First-principles data

Within r2SCAN meta-GGA, Ba₂PtIn (Amm2) is found to have an energy above the hull (EAH) of 90 meV per atom, a cohesive energy (E_coh) of 3.69 eV atom⁻¹, a DOS at EF of 0.87 per eV per atom, a band-structure Sommerfeld coefficient γ_band of 8.20 mJ/(mol K²), a density ρ of 6.88 g/cc and a DFT+SOC formation energy of -0.627 eV atom⁻¹.
Within r2SCAN meta-GGA, Ni₁₂GaSb₃ (P4/mmm) is found to have an energy above the hull (EAH) of 21 meV per atom, a cohesive energy (E_coh) of 4.29 eV atom⁻¹, a DOS at EF of 0.54 per eV per atom, a band-structure Sommerfeld coefficient γ_band of 20.2 mJ/(mol K²), a density ρ of 9.71 g/cc and a DFT+SOC formation energy of -0.141 eV atom⁻¹.
Y₃ZnAl₂ (P4/mmm) was studied in r2SCAN meta-GGA, where its energy above the hull (EAH) equals 15 meV per atom, its cohesive energy (E_coh) equals 3.94 eV atom⁻¹, its DOS at EF equals 0.46 per eV per atom, its band-structure Sommerfeld coefficient γ_band equals 6.48 mJ/(mol K²) and its density ρ equals 4.61 g/cc.
Within r2SCAN meta-GGA, V₁₂CoGa₃ (Pmmm) is found to have an energy above the hull (EAH) of 36 meV per atom, a cohesive energy (E_coh) of 4.54 eV atom⁻¹, a DOS at EF of 1.07 per eV per atom, a band-structure Sommerfeld coefficient γ_band of 40.3 mJ/(mol K²) and a density ρ of 6.94 g/cc.
Within r2SCAN meta-GGA, V₃CrB₄ (Pmm2) is found to have an energy above the hull (EAH) of 1 meV per atom, a cohesive energy (E_coh) of 6.08 eV atom⁻¹, a DOS at EF of 0.38 per eV per atom, a band-structure Sommerfeld coefficient γ_band of 7.20 mJ/(mol K²) and a density ρ of 5.87 g/cc.
AgNiPuO₆ (P3̄1c) was studied in r2SCAN+U, where its energy above the hull (EAH) equals 220 meV per atom, its DOS at EF equals 0.13 per eV per atom, its band-structure Sommerfeld coefficient γ_band equals 2.79 mJ/(mol K²), its density ρ equals 7.76 g/cc and its N(EF) with SOC equals 0.17 per eV per atom.
Within r2SCAN meta-GGA, MgNi2In2 (Pmmn) is found to have an energy above the hull (EAH) of 42 meV per atom, a cohesive energy (E_coh) of 3.34 eV atom⁻¹, a DOS at EF of 0.51 per eV per atom, a band-structure Sommerfeld coefficient γ_band of 6.00 mJ/(mol K²) and a density ρ of 7.16 g/cc.
Within r2SCAN meta-GGA, Sc₃Zr₃NiTe₂ (P6̄2m) is found to have an energy above the hull (EAH) of 10 meV per atom, a cohesive energy (E_coh) of 4.97 eV atom⁻¹, a DOS at EF of 0.80 per eV per atom, a band-structure Sommerfeld coefficient γ_band of 17.10 mJ/(mol K²), a density ρ of 6.16 g/cc and a DFT+SOC formation energy of -0.702 eV atom⁻¹.
Ba₆MgZn₂ (Immm) was studied in r2SCAN meta-GGA, where its energy above the hull (EAH) equals 27 meV per atom, its cohesive energy (E_coh) equals 1.96 eV atom⁻¹, its DOS at EF equals 0.79 per eV per atom, its band-structure Sommerfeld coefficient γ_band equals 16.74 mJ/(mol K²) and its density ρ equals 3.89 g/cc.
Within r2SCAN meta-GGA, Rh (R3̄m) is found to have an energy above the hull (EAH) of 32 meV per atom, a cohesive energy (E_coh) of 5.41 eV atom⁻¹, a DOS at EF of 1.48 per eV per atom, a band-structure Sommerfeld coefficient γ_band of 3.49 mJ/(mol K²) and a density ρ of 12.43 g/cc. In the lab, Rh (Fm-3m) shows a cohesive energy of 5.98 eV per atom (heat of sublimation) and a density of 12.41 g/cm³ (wrought metal). In the lab, Rh (fcc, Fm-3m) shows a Sommerfeld coefficient of 4.7 mJ/(mol K²).
Y4Bi3Te (I4/mmm) was studied in r2SCAN+rVV10, where its energy above the hull (EAH) equals 0.0 meV per atom, its cohesive energy (E_coh) equals 4.71 eV atom⁻¹, its DOS at EF equals 0.25 per eV per atom, its band-structure Sommerfeld coefficient γ_band equals 4.80 mJ/(mol K²), its density ρ equals 7.53 g/cc and its DFT+SOC formation energy equals -1.252 eV atom⁻¹.
Heusler Co₂FeIn (Fm3̄m) was studied in r2SCAN meta-GGA, where its energy above the hull (EAH) equals 150 meV per atom, its cohesive energy (E_coh) equals 4.09 eV atom⁻¹, its DOS at EF equals 0.60 per eV per atom, its band-structure Sommerfeld coefficient γ_band equals 5.68 mJ/(mol K²) and its density ρ equals 9.14 g/cc.
Within r2SCAN meta-GGA, TaWCr₂ (Fm3̄m) is found to have an energy above the hull (EAH) of 142 meV per atom, a cohesive energy (E_coh) of 5.64 eV atom⁻¹, a DOS at EF of 0.57 per eV per atom, a band-structure Sommerfeld coefficient γ_band of 5.40 mJ/(mol K²), a density ρ of 13.81 g/cc and a DFT+SOC formation energy of 0.084 eV atom⁻¹.
Pd3Sn2Se2 (R-3m) was studied in r2SCAN meta-GGA, where its energy above the hull (EAH) equals 112 meV per atom, its cohesive energy (E_coh) equals 3.80 eV atom⁻¹, its DOS at EF equals 0.51 per eV per atom, its band-structure Sommerfeld coefficient γ_band equals 8.40 mJ/(mol K²), its density ρ equals 8.31 g/cc and its DFT+SOC formation energy equals -0.385 eV atom⁻¹.
Within r2SCAN meta-GGA, LaNi₂Ga₉ (P6/mmm) is found to have an energy above the hull (EAH) of 134 meV per atom, a cohesive energy (E_coh) of 3.54 eV atom⁻¹, a DOS at EF of 0.53 per eV per atom, a band-structure Sommerfeld coefficient γ_band of 15.0 mJ/(mol K²) and a density ρ of 7.09 g/cc.
Within r2SCAN meta-GGA, Co₇Ge (Pmm2) is found to have an energy above the hull (EAH) of 54 meV per atom, a cohesive energy (E_coh) of 4.59 eV atom⁻¹, a DOS at EF of 0.66 per eV per atom, a band-structure Sommerfeld coefficient γ_band of 12.56 mJ/(mol K²) and a density ρ of 9.15 g/cc.
Within r2SCAN meta-GGA, Ti₄AgSi₄ (C2/m) is found to have an energy above the hull (EAH) of 125 meV per atom, a cohesive energy (E_coh) of 5.06 eV atom⁻¹, a DOS at EF of 0.47 per eV per atom, a band-structure Sommerfeld coefficient γ_band of 9.99 mJ/(mol K²) and a density ρ of 4.98 g/cc.
Within r2SCAN meta-GGA, Ni₁₂PtGe₃ (P4/mmm) is found to have an energy above the hull (EAH) of 34 meV per atom, a cohesive energy (E_coh) of 4.74 eV atom⁻¹, a DOS at EF of 1.01 per eV per atom, a band-structure Sommerfeld coefficient γ_band of 38.1 mJ/(mol K²), a density ρ of 10.3 g/cc and a DFT+SOC formation energy of -0.173 eV atom⁻¹.
CePtAl (Pnma) was studied in r2SCAN meta-GGA, where its energy above the hull (EAH) equals 0.0 meV per atom, its cohesive energy (E_coh) equals 5.53 eV atom⁻¹, its DOS at EF equals 0.93 per eV per atom, its band-structure Sommerfeld coefficient γ_band equals 6.60 mJ/(mol K²), its density ρ equals 9.57 g/cc and its DFT+SOC formation energy equals -1.105 eV atom⁻¹.
Within r2SCAN meta-GGA, GdB12H12 (Cc) is found to have an energy above the hull (EAH) of 0.0 meV per atom, a cohesive energy (E_coh) of 4.54 eV atom⁻¹, a DOS at EF of 0.30 per eV per atom, a band-structure Sommerfeld coefficient γ_band of 17.5 mJ/(mol K²) and a density ρ of 2.17 g/cc.
Hf₆IrSn₂ (P6̄2m) was studied in r2SCAN meta-GGA, where its energy above the hull (EAH) equals 0.0 meV per atom, its cohesive energy (E_coh) equals 6.30 eV atom⁻¹, its DOS at EF equals 0.63 per eV per atom, its band-structure Sommerfeld coefficient γ_band equals 13.32 mJ/(mol K²), its density ρ equals 13.07 g/cc and its DFT+SOC formation energy equals -0.549 eV atom⁻¹.
Within r2SCAN meta-GGA, CaLa₂Y₆ (P1̄) is found to have an energy above the hull (EAH) of 44 meV per atom, a cohesive energy (E_coh) of 3.81 eV atom⁻¹, a DOS at EF of 0.99 per eV per atom, a band-structure Sommerfeld coefficient γ_band of 20.97 mJ/(mol K²) and a density ρ of 4.46 g/cc.
BaIn₆Bi₂ (P4/mmm) was studied in r2SCAN+rVV10, where its energy above the hull (EAH) equals 73 meV per atom, its cohesive energy (E_coh) equals 2.81 eV atom⁻¹, its DOS at EF equals 0.44 per eV per atom, its band-structure Sommerfeld coefficient γ_band equals 9.36 mJ/(mol K²), its density ρ equals 7.56 g/cc and its DFT+SOC formation energy equals -0.232 eV atom⁻¹.
Within r2SCAN meta-GGA, ErRhSi (Pnma) is found to have an energy above the hull (EAH) of 0.0 meV per atom, a DOS at EF of 0.39 per eV per atom, a band-structure Sommerfeld coefficient γ_band of 2.79 mJ/(mol K²) and a density ρ of 9.44 g/cc.
CaPu₂F₇ (R3̄m) was studied in r2SCAN meta-GGA, where its energy above the hull (EAH) equals 63 meV per atom, its cohesive energy (E_coh) equals 5.48 eV atom⁻¹, its DOS at EF equals 0.87 per eV per atom, its band-structure Sommerfeld coefficient γ_band equals 20.5 mJ/(mol K²), its density ρ equals 6.82 g/cc and its DFT+SOC formation energy equals -3.952 eV atom⁻¹.
Within r2SCAN meta-GGA, Au₃GaSb (P2₁/m) is found to have an energy above the hull (EAH) of 79 meV per atom, a cohesive energy (E_coh) of 3.16 eV atom⁻¹, a DOS at EF of 0.31 per eV per atom, a band-structure Sommerfeld coefficient γ_band of 3.65 mJ/(mol K²), a density ρ of 11.2 g/cc and a DFT+SOC formation energy of -0.037 eV atom⁻¹.
Within r2SCAN+U, Sr3Cr2O6 (I4/mmm) is found to have an energy above the hull (EAH) of 40 meV per atom, a DOS at EF of 0.018 per eV per atom, a band-structure Sommerfeld coefficient γ_band of 0.4 mJ/(mol K²) and a density ρ of 5.11 g/cc.
Within r2SCAN meta-GGA, Mg₂AgAu₄Zn (P4/mmm) is found to have an energy above the hull (EAH) of 4 meV per atom, a cohesive energy (E_coh) of 3.07 eV atom⁻¹, a DOS at EF of 0.25 per eV per atom, a band-structure Sommerfeld coefficient γ_band of 4.80 mJ/(mol K²), a density ρ of 12.37 g/cc and a DFT+SOC formation energy of -0.395 eV atom⁻¹.
Within r2SCAN meta-GGA, Mg₅AgAu₂ (Pbam) is found to have an energy above the hull (EAH) of 45 meV per atom, a cohesive energy (E_coh) of 2.68 eV atom⁻¹, a DOS at EF of 0.29 per eV per atom, a band-structure Sommerfeld coefficient γ_band of 5.44 mJ/(mol K²), a density ρ of 7.01 g/cc and a DFT+SOC formation energy of -0.400 eV atom⁻¹.
Within r2SCAN meta-GGA, FeCo₂Ir (P4/mmm) is found to have an energy above the hull (EAH) of 86 meV per atom, a cohesive energy (E_coh) of 5.34 eV atom⁻¹, a DOS at EF of 0.70 per eV per atom, a band-structure Sommerfeld coefficient γ_band of 6.60 mJ/(mol K²), a density ρ of 12.35 g/cc and a DFT+SOC formation energy of -0.029 eV atom⁻¹.
Sc₄RhPdCu₂ (R3̄m) was studied in r2SCAN meta-GGA, where its energy above the hull (EAH) equals 8 meV per atom, its cohesive energy (E_coh) equals 4.80 eV atom⁻¹, its DOS at EF equals 0.58 per eV per atom, its band-structure Sommerfeld coefficient γ_band equals 10.96 mJ/(mol K²) and its density ρ equals 6.25 g/cc.
Within r2SCAN meta-GGA, Nb₂MoSi₂ (P4/mbm) is found to have an energy above the hull (EAH) of 36 meV per atom, a cohesive energy (E_coh) of 6.16 eV atom⁻¹, a DOS at EF of 0.54 per eV per atom, a band-structure Sommerfeld coefficient γ_band of 6.35 mJ/(mol K²) and a density ρ of 7.32 g/cc.